First-principles data

BaZrP2O8 (P-3m1) by PET-OMat-S (machine-learned potential) -> unit-cell volume (Z = 1) 187.7 Å³
Yb5Si3 (P63/mcm) by DFT-PBEsol -> unit cell volume 384.2 Å³, number of formula units Z 2